Computed values

## VNi₂Pt (I4̄m2)
r²SCAN results
unscreened Drude plasma energy: 3.99 eV
smallest principal value of unscreened ħω_p: 3.59 eV
lowest plasmon energy ħω_pl: 22.57 eV
solar absorptance at zero transmittance: 34 %
visible light transmission (VLT) through a 10 nm film: 6 %
energy width ΔE of the hyperbolic window: 0.00 eV

## Ba₂CaPd₃O₆ (Fmmm), (001)-oriented surface, top layer half a plane of Ba, then 2 O, from the bulk band edges
r²SCAN results
surface ionization energy: 2.33 eV

## A15 Nb₃Ge, Ta as a dilute alloying solute
r²SCAN results
remark: it replaces Ge; with a chemical potential of -1.53 eV for the replaced atom
enthalpy of dissolution of the solute from its elemental form: -0.98 eV

## Sr₆Sn₂ON (Fm3̄m)
r²SCAN results
D_calc: 4.72 g/cm^3
ΔE vs. competing phases: -17 meV/atom
cohesive energy: 3.75 eV atom⁻¹
DOS(E_F): 0.51 per eV per atom

## Bi2O2Te (I4/mmm)
HSE06 + SOC results
intrinsic Seebeck coefficient at 300 K: -3 μV/K
intrinsic Seebeck coefficient at 600 K: -13 μV/K
intrinsic Seebeck coefficient at 900 K: -21 μV/K

## Ra₂ZrSnO₆ (Fm3̄m)
r2SCAN + SOC results
VB spin splitting: 0.00 meV
k-linear spin-splitting coefficient of the valence band: 0.00 eV Å
energy separation of the spin-split conduction bands: 0.00 meV
conduction-band spin-splitting coefficient α: 0.00 eV Å

## GeI3 (R-3), -3% biaxial strain in the (10-10) plane
GW (G₀W₀@r2SCAN) results
computed lowest direct band-gap energy E_dir: 3.882 eV

## Li4Ta3NbO12 (R3), W on Ta's site
r2SCAN, against HSE06's band edges results
E_C − E_D: 0.96 eV
acceptor level above the VBM: 4.34 eV
min(E_T − E_V, E_C − E_T) for the deepest defect level: 0.96 eV

## Al₃GaC₂O₂ (Fmm2), uniaxially strained by +1.6% along [010], zero transverse strain
PBEsol results
minimum optical phonon frequency ω_min at the Γ point (imaginary modes negative): 154.9 cm^-1

## Zr₆C₃N₂ (C2/m)
r²SCAN results
Zr RMS displacement per axis at 0 K: 0.031 Å
C RMS displacement per axis at 0 K: 0.052 Å
N RMS displacement per axis at 0 K: 0.052 Å

## Hf₃Zn₂Al (P4/mmm)
r²SCAN results
DOS at E_F with SOC: 0.55 per eV per atom
cohesive energy per atom with spin-orbit coupling (SOC): 4.36 eV atom⁻¹

## Zr₃AlO (Pm3̄m)
r2SCAN+rVV10 results
remark: the magnetic order is undecided
largest atomic magnetic moment: 0.09 Bohr magnetons
J_s: 0.10 T
absolute value of the spin polarization at E_F: 4 %
lowest energy among non-FM spin configurations, referenced to FM: 1 meV per magnetic atom